DFT results

DFT-r2SCAN predicts that Sr2Ni3PdSb4 (P-4m2, tetragonal) has a volumetric mass density of 7.37 g/cm3.
DFT-r2SCAN gives Ba2SrLaO4 (P2/m, monoclinic) a magnitude of the La quadrupole coupling constant of 46.7 MHz and a maximum lanthanum nuclear quadrupole resonance (NQR) frequency of 10.0 MHz.
r2SCAN+SOC gives electrons in Y2Hf2O5Se2 (I4/mmm) a thermoelectric power at 900 K and a carrier density of 1e+18 cm⁻³ of -680 μV/K, a thermoelectric power at 900 K and a carrier density of 1e+19 cm⁻³ of -481 μV/K, a thermoelectric power at 900 K and a carrier density of 1e+20 cm⁻³ of -284 μV/K and a thermoelectric power at 900 K and a carrier density of 1e+21 cm⁻³ of -96 μV/K.
rev-vdW-DF2 gives C6H12S2 (P-1, triclinic) a calculated direct gap Eg,dir of 2.262 eV.
r2SCAN+rVV10 predicts that ordered In0.5Al0.5Sb(001) (P-4m2, tetragonal) (half a layer of In termination above Sb) has an unoccupied surface-state depth (Ec − Ess) of 0.37 eV and a mean of the two principal surface stresses (tension positive) of 0.5 N/m.
r2SCAN+rVV10 predicts that MgIn2SiP4 (I-4, tetragonal) has a calculated direct band gap of 1.68 eV.
DFT-r2SCAN gives FrCaH3 (Pm-3m, cubic) a mean Bader atomic volume of francium of 39.9 Å³, a mean Bader atomic volume of calcium of 14.8 Å³ and a mean Bader atomic volume of hydrogen of 15.2 Å³.
DFT-r2SCAN gives the (100) surface of Ta2Pt3S8 (Pbam) (ending in S over Pt, S, S, Ta and S) a shift of the outer S atoms toward the vacuum, relative to the slab midplane of 0.01 angstrom.
DFT-r2SCAN gives Ho2Fe3Si5 (P4/mnc, tetragonal) a formation enthalpy of -0.57 eV per atom.
DFT-r2SCAN predicts that the Ru_{Co} defect in full-Heusler Co2FeAl (25% Ru-doped) has an a-axis length of 5.744 angstrom, an average bond length at the dopant site (8 nearest neighbors) of 2.513 angstrom and a relative change in volume per atom of 4.601 %.
r2SCAN+rVV10 gives Pnma CaZrO3 (001)/Fd-3m Si (100), lattice match 3 a work of separation (WoS) of 1.30 J m⁻², a d_min (film–substrate) of 1.73 angstrom and a dipole potential step across the interface of -2.34 eV.
DFT-r2SCAN predicts that interstitial Co in amorphous Zr2Al2O7 (mean over sites, Fermi level at the valence band's top, against fcc Co) (remark: the same calculation in HSE06 failed its lab check; a learned potential made the glass) has a defect formation energy E_f in the +4 charge state of -3.17 eV, a defect formation energy E_f in the +3 charge state of -3.47 eV, a defect formation energy E_f in the +2 charge state of -2.69 eV, a defect formation energy E_f in the +1 charge state of -0.37 eV and a defect formation energy E_f in the 0 charge state of 2.99 eV.